Calculated properties

| formula | space group | functional | result |
|---|---|---|---|
| tetragonal BGaLi2O4 | No. 82 | r²SCAN | cell volume 142.1 Å³; number of atoms in the cell 16 |
| Cd5Cu | P-3m1 | r²SCAN+SOC | cell volume (6 atoms) 118.4 Å³ |